| Compound | Symmetry | Theory | Magnetic moment per formula unit [μB] |
|---|---|---|---|
| Sb3AsSe5S | P3m1 | r2SCAN+rVV10 | 0.00 |
| AlZn7 | R-3m | r²SCAN | 0.00 |